Compound	Symmetry	System	Theory	Magnetic ions' share of the states at the poorer edge of the gap by DMFT, taken as 0 if there is no gap or a wide band sets it [%]	Electronic heat capacity coefficient by DMFT [mJ/(mol K²)]
VNi$_8$Ga	P4/m	double counting: fixed, kelvin: 600	PBEsol+DMFT at 600 K with a fixed double counting	0.0	33
NaNi2S2	I4/mmm	double counting: fixed, kelvin: 600	PBEsol+DMFT at 600 K with a fixed double counting	0.0	20.5
NaCo₄Se₄	#65	double counting: fixed, kelvin: 600	PBEsol+DMFT at 600 K with a fixed double counting	0.0	87.3
CaNbO3	Pnma	-	PBEsol+DMFT at 600 K	0.0	7.5